DFT results

When La6GeAs2 [Amm2] is calculated with DFT-r2SCAN, the unit cell volume (Z = 2) is 522.9 Å³.